Computed values

rhombohedral Zr2VSe6 (space group R-3, rhombohedral) by r2SCAN+D3(BJ) -> unit-cell volume (hexagonal axes, Z = 3) 641.3 Å³
NdAsTe (space group Pnma) by r2SCAN+rVV10 -> unit-cell volume (12 atoms) 324.2 Å³